Calculated properties

Within HSE, TiAlMo₅ [Fmm2] is found to have a cell volume (28 atoms) of 431.0 Å³ and a volume per atom of 15.39 Å³.

Within r²SCAN, Sc3AsSe [P4/nmm] is found to have a cell volume of 200.8 Å³ and a number of formula units Z of 2.